Compound	Space group	Case	Method	Remark	Result
ordered Mg0.5Hg0.5S	P3m1, no. 156	point defect Hg_S, site 1a: 0 0 0.63	DD-RSH-CAM	-	ε(+2/0) − Ev 1.93 eV; Ec − ε(+2/0) 0.38 eV
MgSeO4	Cmcm, no. 63	point defect H_i	r2SCAN with HSE06 band edges	-	ε(+1/0) − Ev 3.60 eV; Ec − ε(+1/0) 1.74 eV; ε(0/-1) − Ev 3.89 eV; Ec − ε(0/-1) 1.45 eV
Ba2TiO4	P21/c, no. 14	point defect Cl_O, 4e site (0.14, 0.68, 0.64)	HSE	further charges may be stable	ε(+1/0) − Ev 4.29 eV; Ec − ε(+1/0) 1.48 eV; ε(0/-1) − Ev 5.11 eV; Ec − ε(0/-1) 0.66 eV
AlV3O9	C2/c	Al on V's site, site 4e at 0 0.49 0.25	HSE	-	ε(-1/-2) − Ev 2.65 eV; Ec − ε(-1/-2) 1.24 eV
ordered InAs0.25P0.75	P-43m, no. 215	point defect H_i	r2SCAN+rVV10 with HSE06 band edges	further charges may be stable	ε(+1/-1) − Ev 1.04 eV; Ec − ε(+1/-1) 0.10 eV
CaNb2O4	Pbcm, no. 57	point defect Vac_O, 4d site at (0.49, 0.64, 0.25)	r2SCAN with HSE06 band edges	-	ε(0/-1) − Ev 1.41 eV; Ec − ε(0/-1) 0.68 eV; ε(-1/-2) − Ev 1.95 eV; Ec − ε(-1/-2) 0.13 eV
SrSeO3	P21/c, no. 14	point defect N_O, 4e site (0.35, -0.06, 0.77)	HSE	-	ε(+3/+2) − Ev 0.58 eV; Ec − ε(+3/+2) 5.31 eV; ε(+2/+1) − Ev 1.00 eV; Ec − ε(+2/+1) 4.89 eV; ε(+1/0) − Ev 1.20 eV; Ec − ε(+1/0) 4.69 eV
trigonal K2GeF6	-	point defect Ge_i	r2SCAN with HSE06 band edges	-	ε(-1/-2) − Ev 7.62 eV; Ec − ε(-1/-2) 1.12 eV
Ca4GeP4	P42/nmc	P vacancy	DD-RSH-CAM	further charges may be stable	ε(+2/+1) − Ev 0.12 eV; Ec − ε(+2/+1) 0.85 eV
rock-salt BaTe	-	point defect Y_Ba	HSE	-	ε(+1/0) − Ev 2.26 eV; Ec − ε(+1/0) 0.04 eV
amorphous La2O3	-	P on La's site, mean over sites	HSE	this method failed its lab check; a learned potential made the glass	ε(+2/0) − Ev 3.09 eV; Ec − ε(+2/0) 1.63 eV
CuHg2AlTe4	Pmn21, no. 31	point defect N_Te, site 2a: 0 0.14 0.65	HSE	-	ε(0/-1) − Ev 0.03 eV; Ec − ε(0/-1) 0.98 eV
CoSbS3	Pnma	Sb on Co's site	HSE	-	ε(+2/+1) − Ev 0.48 eV; Ec − ε(+2/+1) 0.57 eV
ordered BeTe0.75Se0.25	P-4m2, no. 115	point defect Sb_Te, site 1a: 0 0 0	r2SCAN with HSE06 band edges	-	ε(0/-1) − Ev 0.47 eV; Ec − ε(0/-1) 2.16 eV
zircon-type HfSiO4	-	nearest-neighbor B_Si–Si_Hf pair	r²SCAN	the host may rearrange around B_Si–Si_Hf(+2)	ε(+2/0) − Ev -0.17 eV
wolframite InTaO4	P2/c	Ta vacancy	r2SCAN with HSE06 band edges	further charges may be stable	ε(-1/-4) − Ev 2.79 eV; Ec − ε(-1/-4) 2.51 eV; ε(-4/-5) − Ev 3.03 eV; Ec − ε(-4/-5) 2.27 eV